DFT results

Compound, Space group, Method, Calculated DD-RSH-CAM band gap [eV]
Ba2SiTe4, P21/m, DD-RSH-CAM, 2.07